Computed values

C10H8N2O4Zn (space group P-1) was studied in r2SCAN+rVV10, where its ⟨V_Bader⟩(N) equals 10.0 Å3, its ⟨V_Bader⟩(H) equals 6.0 Å3, its ⟨V_Bader⟩(Zn) equals 9.2 Å3, its ⟨V_Bader⟩(C) equals 10.1 Å3 and its ⟨V_Bader⟩(O) equals 14.3 Å3.

NaCo(HCO2)3 (space group C2) was studied in r2SCAN+U, where its Vzz at the Na nucleus equals 0.69 ×10²¹ V/m², its EFG asymmetry (Na) equals 0.56, its Na quadrupolar coupling constant CQ (absolute value) equals 1.73 MHz, its highest Na NQR frequency equals 0.911 MHz, its Vzz at the Co nucleus equals 9.50 ×10²¹ V/m² and its EFG asymmetry (Co) equals 0.45.

Within HSE06, In2Au7MnSb2 (space group I4/mmm) is found to have a theoretical band gap of 0.00 eV.

Within r2SCAN, a self-trapped hole (STH) in ordered PbZr0.75Ti0.25O3 (space group P1) is found to have a self-trapping energy EST of 0.26 eV, a level energy relative to the VBM (E − E_VBM) of 1.07 eV and a lattice deformation energy of 0.81 eV.

Within r2SCAN+SOC, Sr2MgBiP (space group Cmc21) (remark: The undoped crystal's own electrons and holes change the coefficient by 10 μV/K or more up to 10¹⁸ per cm³ at 900 K, and the second set's often at heavier doping and lower temperature too. Those values hang on the gap, and on giving electrons and holes the same relaxation time. r2SCAN usually makes a gap too narrow. HSE06 gives these bands a gap of 0.95 eV) is found to have a ratio of electrical conductivity to relaxation time at 600 K without doping of 0.0013 ×10¹⁸ per Ω m s and a ratio of electrical conductivity to relaxation time at 900 K without doping of 0.031 ×10¹⁸ per Ω m s.

S(i)^× in ordered Rb0.5K0.5SbS2 (space group C2) (periodic cell with 32 atoms) was studied in HSE06, where its theoretical largest gap near EF equals 1.892 eV and its theoretical energy gap between occupied and unoccupied states equals 1.892 eV.

Within r2SCAN+rVV10, P-62m Pd2Si(10-10) on P-1 HfZrO4(101) [baddeleyite (-101)] is found to have a shortest film–substrate distance of 1.66 Å.

PaBiTe4 (space group P2/m) was studied in r2SCAN+rVV10, where its mean Bader charge on bismuth atoms equals 0.83 e, its mean Bader charge on protactinium atoms equals 1.89 e and its mean Bader charge on tellurium atoms equals -0.68 e.

the (100) cubic pyrochlore scandium pyrogermanate surface was studied in r2SCAN (remark: perhaps lowered by a distortion), where its specific surface energy equals 2.08 J/m^2.

NaTlCa2Cl6 (space group R3) was studied in HSE06, where its theoretical band gap equals 5.30 eV.

Within MACE-MPA-0 (machine-learned potential), Sn2In3 (space group P-3m1) is found to have a V/N of 30.0 Å³/atom.

AcCsS2 (space group R-3m) was studied in r2SCAN+rVV10 shifted to the HSE06 gap, where its threshold energy for direct absorption of 1 per micrometer equals 3.68 eV, its theoretical absorption onset relative to the band gap equals 0.11 eV, its threshold energy for direct absorption of 10 per micrometer equals 3.94 eV, its direct optical absorption coefficient α at λ = 589 nm equals 0.00 per μm and its photovoltaic efficiency limit of a 0.5 μm film from direct optical transitions equals 0.6 %.

The Ti(Hf)-Ga(Hf) associate in ordered Hf0.5Zr0.5O2 (space group Pc) (ordered alloy phase) was studied in PBE0, where its trap level Et − Ev (-/0) equals 1.34 eV, its trap level Et − Ev (2-/-) equals 4.34 eV and its trap level Et − Ev (3-/2-) equals 5.58 eV.

CoFe2 (space group I4/mmm) was studied in PBEsol, where its N(E) within ~0.4 eV of EF equals 0.684 states/eV per atom, its spin polarisation near the Fermi level equals -30.36 % and its highest spin magnetic moment among all atomic sites equals 2.620 Bohr magnetons.

The 119Sn Mössbauer parameters of SnTiGeO6 (space group P-31c) was studied in r2SCAN, where its tin isomer shift referenced to SnO2 or CaSnO3 equals 0.02 mm/s, its Mössbauer quadrupole splitting of tin equals 0.10 mm/s, its Vzz at the Sn nucleus equals -1.15 ×10²¹ V/m² and its EFG asymmetry (Sn) equals 0.00.

Within r2SCAN, AlCu2Sc2 (space group P4/mbm) is found to have a Vzz at the Sc nucleus of 1.87 ×10²¹ V/m², an EFG asymmetry (Sc) of 0.90, a Sc quadrupolar coupling constant CQ (absolute value) of 9.97 MHz, a highest Sc NQR frequency of 1.95 MHz, a Vzz at the Cu nucleus of 4.04 ×10²¹ V/m² and an EFG asymmetry (Cu) of 0.60.

the (001) Ga2PtHf2 surface (space group C2/m) (8.6-Å-thick slab) was studied in HSE06, where its theoretical band gap equals 0.00 eV.

VCoRbSe3 (space group P21/m) was studied in r2SCAN, where its total magnetic moment per atom equals 0.00 μB/atom.

Within r2SCAN, the (010) Ti2Ga2La8O19 surface (space group Pm) is found to have a specific surface energy of 0.87 J/m^2.

P-type conduction in Mo3Se4S2 (space group P3m1) was studied in HSE06+SOC, where its S (300 K, doping 1e+18 cm⁻³) equals 565 uV/K, its S (300 K, doping 1e+19 cm⁻³) equals 367 uV/K, its S (300 K, doping 1e+20 cm⁻³) equals 175 uV/K and its S (300 K, doping 1e+21 cm⁻³) equals 39 uV/K.

Within r2SCAN, ordered NiGe0.5Si0.5 (space group Pmn21) is found to have a bare Drude plasma energy of 5.30 eV, a minimum unscreened plasma energy over polarizations of 4.84 eV, a lowest-energy plasmon of 20.14 eV, a percentage of solar radiation absorbed by an opaque slab of 45 %, a T_vis of a 10 nm film of 21 % and an energy width ΔE of the hyperbolic window of 0.00 eV.

Within r2SCAN, CaPt2Sb2 (space group P21/m) is found to have a mean Bader charge on calcium atoms of 1.48 e, a mean Bader charge on platinum atoms of -1.10 e and a mean Bader charge on antimony atoms of 0.36 e.

Within r2SCAN, from the Fermi surface, Hf4CN3 (space group P4/mmm) is found to have a mean plasma frequency of 7.26 eV.

Within r2SCAN+rVV10, Bi5Ba8Se (space group I-4) is found to have a modulus of rigidity of 15.1 GPa, a Young's modulus of elasticity of 38.4 GPa, a Poisson's coefficient ν of 0.27, a D_calc of 6.40 g/cm^3, a bulk modulus B of 28.2 GPa and a universal anisotropy index (5G_V/GR + KV/KR − 6) of 0.60.